Compound	Space group	Theory	m*_DOS (holes, G0W0) [mₑ]
InS2Sc	R-3m	G0W0 from r²SCAN, with spin-orbit coupling where it matters, at 300 K	0.49